r2SCAN meta-GGA predicts that LaYCoCu [Amm2] has an elastic constant (C11) of 86.2 GPa, an elastic constant (C12) of 41.3 GPa, an elastic constant (C13) of 46.4 GPa, an elastic constant (C22) of 73.5 GPa, an elastic constant (C23) of 38.6 GPa and an elastic constant (C33) of 75.7 GPa.